[vdW-DF2] SnRbCsI6 in P4/nmm, #129: energy difference ΔE with respect to the F-43m ordered configuration = -0.872 meV per atom